Simulation summary

r²SCAN run on CsPbBr2Cl (P4/mmm) finished: cell volume = 200.7 Å³, number of atoms in the cell = 5, volume per atom = 40.14 Å³
r2SCAN+U run on NaMn2O4 (Pnma) finished: cell volume = 283.6 Å³, number of atoms in the cell = 28, volume per atom = 10.13 Å³